Simulation summary

Crystal	Space group	Functional	Result
FeB-type lanthanum monosilicide	-	r2SCAN meta-GGA	volume of the conventional unit cell 207.2 Å³; number of formula units Z 4
La2C2I	C2/m	r2SCAN+rVV10	conventional cell volume 238.9 Å³; number of atoms in the cell 10; volume per atom 23.89 Å³
hessite (disilver telluride)	-	r2SCANh	volume of the conventional unit cell (Z = 4) 277.2 Å³; volume per atom 23.10 Å³
Y6C2OSe3	C2/m	r2SCAN meta-GGA	unit cell volume 471.1 Å³; number of formula units Z 2; volume per atom 19.63 Å³
K3OCl	Pnma	r2SCAN+rVV10	volume of the conventional unit cell (20 atoms) 522.8 Å³; volume per atom 26.14 Å³
rock-salt hafnium(IV) carbide	-	GGA-PBE	volume of the conventional unit cell 100.7 Å³; number of formula units Z 4; volume per atom 12.59 Å³
CuAgIn2S4	I-4	HSE06 hybrid DFT	cell volume V (16 atoms) 369.7 Å³
selenious anhydride	Cc	r2SCAN meta-GGA	unit cell volume 189.4 Å³; number of atoms in the cell 12; volume per atom 15.78 Å³